Simulation summary

- FeMnOF3 (P-1): r²SCAN+U conventional cell volume 132.1 Å³, number of formula units Z 2
- Al2AuPdCa (Fmm2): PET-MAD-S 1.6 (machine-learned potential) cell volume V 393.0 Å³, number of atoms in the cell 20
- MgZrPtAg (F-43m): SevenNet-0 (machine-learned potential) cell volume V (Z = 4) 293.0 Å³
- ZnMgLi2Rb2Se4 (C222): PBEsol volume of the unit cell 491.4 Å³, number of atoms in the cell 20
- Cs2SeF2Br4 (I4/mmm): PET-MAD-S 1.6 (machine-learned potential) cell volume 590.7 Å³, number of atoms in the cell 18, volume per atom 32.81 Å³
- Th2Te3O11 (P2_1/c): r²SCAN cell volume V 878.1 Å³, number of atoms in the cell 64
- V2Nb3TaC3 (Cm): PBEsol volume of the unit cell 229.5 Å³, number of atoms in the cell 18
- Al2Ga2Co3 (R-3m): PBEsol unit cell volume (hexagonal axes, 21 atoms) 268.2 Å³
- In2Mg9O12 (P-3m1): r²SCAN cell volume (69 atoms) 712.1 Å³, volume per atom 10.32 Å³
- TaW2Ti (Pm): HSE06 volume of the unit cell (4 atoms) 65.72 Å³
- Cd2BeSe3 (Cc): LDA cell volume V (24 atoms) 552.9 Å³
- Fe2MnGe2 (Pmma): r²SCAN unit cell volume (10 atoms) 140.8 Å³
- lead metagermanate (Pm-3m): r²SCAN conventional cell volume (5 atoms) 56.65 Å³
- PtNi6Si (Fm-3m): r²SCAN cell volume V (Z = 4) 359.4 Å³, volume per atom 11.23 Å³
- AgK2Sb (Cmcm): HSEsol conventional cell volume (Z = 4) 537.0 Å³
- Ti2PtRh (P4/mmm): PBEsol unit cell volume (4 atoms) 59.70 Å³
- lanthanum disilicide (Cmmm): r²SCAN unit-cell volume (Z = 10) 651.0 Å³, volume per atom 21.70 Å³
- Hg2Cd2BeTe5 (P1): PET-OMat-S (machine-learned potential) cell volume V 332.2 Å³, number of atoms in the cell 10, volume per atom 33.22 Å³
- Hf2ScKO6 (Amm2): SevenNet-l3i5 (machine-learned potential) unit cell volume (20 atoms) 280.0 Å³, volume per atom 14.00 Å³
- YLiS2 (P3m1): r²SCAN unit cell volume (4 atoms) 89.36 Å³
- WTi3Si4 (Pmmm): MACE-MPA-0 (machine-learned potential) conventional cell volume (Z = 1) 116.5 Å³, volume per atom 14.56 Å³
- tetragonal zirconium oxide: PBEsol unit cell volume (6 atoms) 66.55 Å³
- ZrLu2O5 (Pnma): r²SCAN unit cell volume 420.2 Å³, number of atoms in the cell 32
- Pd4Mg3As (C2/m): PET-OMAD-S (machine-learned potential) conventional cell volume 246.4 Å³, number of atoms in the cell 16